First-principles data

Ti6Si2B (P-62m, no. 189) | r²SCAN | unit cell volume: 131.2 Å³ | number of atoms in the cell: 9 | volume per atom: 14.58 Å³
Sc8CN3 (R-3m, no. 166) | r²SCAN | unit cell volume (hexagonal axes): 588.2 Å³ | number of atoms in the cell: 36
wurtzite BeS | GGA-PBE | unit cell volume: 58.46 Å³ | number of atoms in the cell: 4 | volume per atom: 14.62 Å³
TiNbCu3Al (Amm2, no. 38) | r²SCAN | unit cell volume (12 atoms): 168.7 Å³ | volume per atom: 14.06 Å³
ordered CuBS1.5Se0.5 (Pc, no. 7) | PET-MAD-S 1.6 (machine-learned potential) | unit cell volume: 235.8 Å³ | number of atoms in the cell: 16 | volume per atom: 14.74 Å³
Ga5TiO4 (P-1, no. 2) | r²SCAN | unit cell volume: 796.2 Å³ | number of atoms in the cell: 60
Ga2AlSbAs2 (C222) | r2SCAN+SOC | unit cell volume: 487.0 Å³ | number of atoms in the cell: 24 | volume per atom: 20.29 Å³
Ba5P3 (P63/mcm) | PET-MAD-S 1.6 (machine-learned potential) | unit cell volume (16 atoms): 563.8 Å³
Ca3Zn4 (Immm, no. 71) | BEEF-vdW | unit cell volume: 356.6 Å³ | number of atoms in the cell: 14
ordered Sn0.25Si0.75O2 (P-4, no. 81) | GGA-PBEsol | unit cell volume (12 atoms): 195.2 Å³
Ba3SrMg2Si4O14 (Cm, no. 8) | GGA-PBEsol | unit cell volume: 714.4 Å³ | number of formula units Z: 2
PaAsTe (P4/nmm) | r2SCAN+D4 | unit cell volume: 154.0 Å³ | number of atoms in the cell: 6
ScPd2Cu (P4/mmm, no. 123) | LDA | unit cell volume: 56.57 Å³ | number of formula units Z: 1 | volume per atom: 14.14 Å³
pyrite-type MgTe2 | r²SCAN | unit cell volume (12 atoms): 355.7 Å³
CePdGe (P6_3/mmc, no. 194) | r²SCAN | unit cell volume (6 atoms): 130.6 Å³
ZrV2Se4 (Cm, no. 8) | GGA-PBEsol | unit cell volume: 269.4 Å³ | number of formula units Z: 2